{"compound": "NbCsO2F2", "space_group": "Pc, no. 7", "method": "PBEsol, for one domain at 0 K", "size of the longitudinal piezoelectric coefficient d along c [pC/N]": 129.2}
{"compound": "CrInTeO6", "space_group": "P321, no. 150", "method": "r2SCAN, for one domain at 0 K", "size of the longitudinal piezoelectric coefficient d along c [pC/N]": 0.0}